Computed values

Cl₆Hf₂Li (P-31m, #162) by hybrid DFT (HSE06) -> unit cell volume (Z = 1) 196.7 Å³
As₂B₃GaN₂ (Pmm2, #25) by rev-vdW-DF2 -> unit cell volume 119.9 Å³, number of formula units Z 1